{"compound": "Ca2N2S", "space_group": "C2/c", "method": "LDA", "unit-cell volume (20 atoms) [Å³]": 322.9, "volume per atom [Å³]": 16.15}